Crystal; Space group; Theory; Remark; Result
Li2TeI6; R-3; r²SCAN+rVV10+SOC; -; "unit cell volume (hexagonal axes, Z = 3) 940.3 Å³; volume per atom 34.83 Å³"
Rb2YbNb2O7; I4/mmm; DFT (r2SCAN); -; unit cell volume (24 atoms) 356.2 Å³
NbSCl₃; P2/c, No. 13; r²SCAN+rVV10; -; unit cell volume (20 atoms) 484.2 Å³
baddeleyite-type titanium(IV) oxide; P2₁/c, No. 14; DFT (PBEsol); -; "unit cell volume (Z = 4) 114.7 Å³; volume per atom 9.560 Å³"
InHgF₄; P-1, No. 2; hybrid DFT (HSE06); -; unit cell volume (Z = 2) 232.4 Å³
Li3Zn3PS3; Cmc21; hybrid DFT (HSE06); -; "unit cell volume 700.4 Å³; number of formula units Z 4"
CsPbBr3; I4/mcm; PET-OMAD-S (machine-learned potential); -; unit cell volume (20 atoms) 781.7 Å³
aluminium (Al); P6/mmm, No. 191; r²SCAN-L; -; unit cell volume (3 atoms) 48.72 Å³
Sn₃Y₄Si₅; C2, No. 5; SevenNet-l3i5 (machine-learned potential); doubtful: it relaxed to a cell whose proportions differ from the given one's by over 8%; "unit cell volume 550.6 Å³; number of formula units Z 2"
V3Fe2Al2; R-3m; DFT (r2SCAN); -; unit cell volume (hexagonal axes, Z = 3) 269.2 Å³
InSc₂BN₄; Pm, No. 6; PBE0; -; "unit cell volume 98.21 Å³; number of formula units Z 1"
Pd2ZnSi2; C2/m; DFT (r2SCAN); -; unit cell volume (10 atoms) 159.9 Å³
Fe5Ga; Cmmm; DFT (r2SCAN); -; unit cell volume (12 atoms) 145.1 Å³
Lu₂Rb₃Cl₉; P-3m1, No. 164; r²SCAN+rVV10; -; unit cell volume (Z = 1) 406.0 Å³
AgTa; P4/mmm, No. 123; hybrid DFT (HSE06); -; "unit cell volume 34.85 Å³; number of atoms in the cell 2"
CuBa₂O₃; Immm, No. 71; MS-B86bl; -; "unit cell volume 209.0 Å³; number of atoms in the cell 12"
CuLaS₂; P2₁/c, No. 14; DFT (PBE); -; unit cell volume (Z = 4) 338.0 Å³
ReCrCs₄P₄; C2/m, No. 12; r²SCAN+rVV10; -; unit cell volume (40 atoms) 1295 Å³
ordered PbS₀.₅Se₀.₅; R-3m, No. 166; SevenNet-l3i5 (machine-learned potential); -; "unit cell volume (hexagonal axes) 343.0 Å³; number of atoms in the cell 12; volume per atom 28.58 Å³"
InMnCo₂; P4/mmm, No. 123; DFT (r2SCAN); -; "unit cell volume (4 atoms) 53.96 Å³; volume per atom 13.49 Å³"
cotunnite strontium difluoride; -; DFT (r2SCAN); -; "unit cell volume (Z = 4) 176.2 Å³; volume per atom 14.68 Å³"
Al₂Ga₂InAs₅; R3m, No. 160; PET-OMat-S (machine-learned potential); -; "unit cell volume (hexagonal axes, 30 atoms) 744.7 Å³; volume per atom 24.82 Å³"
OsMn₂Si; F-43m, No. 216; DFT (r2SCAN); -; "unit cell volume (16 atoms) 194.9 Å³; volume per atom 12.18 Å³"
Ga₂AgPd₂Y; P-3m1, No. 164; PET-OMat-S (machine-learned potential); -; unit cell volume (Z = 1) 109.5 Å³
Zn₃CdMgTe₅; R3m, No. 160; PBE+D4; -; "unit cell volume (hexagonal axes) 917.9 Å³; number of formula units Z 3"
ReNi5; P-62m; hybrid DFT (HSE06); -; "unit cell volume (6 atoms) 65.98 Å³; volume per atom 11.00 Å³"
Ti₈Zn₇CdN₁₆; P1, No. 1; r²SCANh; -; "unit cell volume 388.5 Å³; number of formula units Z 1"
AlAu₈Pd₂; C2/m, No. 12; DFT (PBEsol); -; "unit cell volume 358.1 Å³; number of formula units Z 2; volume per atom 16.28 Å³"
AgAuGe₄P₄; P2/c, No. 13; PET-OMAD-S (machine-learned potential); -; "unit cell volume (Z = 2) 384.1 Å³; volume per atom 19.20 Å³"
In₄La₃Ge₂; C2/m, No. 12; r²SCAN+SOC; -; unit cell volume (Z = 2) 501.5 Å³
Pb₂Pd; I4/mcm, No. 140; optB88-vdW; -; unit cell volume (12 atoms) 291.5 Å³
silicon(IV) selenide (SiSe₂); P4₂/nmc, No. 137; HSE06+D3; -; "unit cell volume 139.7 Å³; number of atoms in the cell 6"